Computed values

Q: What does SevenNet-0 (machine-learned potential) give for monoclinic Zn6Te5O (Pm)?
A: The unit cell volume (12 atoms) is 318.9 Å³.

Q: What does HSE give for monoclinic Cd5MgS3Te3 (Cm)?
A: The unit cell volume (Z = 2) is 711.3 Å³.